{"compound": "Be4Po3Se", "space_group": "Pmn21", "method": "HSE06+D3", "calculated band-gap energy [eV]": 2.5}
{"compound": "LiBi3O8", "space_group": "C2/m", "method": "hybrid DFT (HSE06)", "remark": "doubtful", "calculated band-gap energy [eV]": 0.9}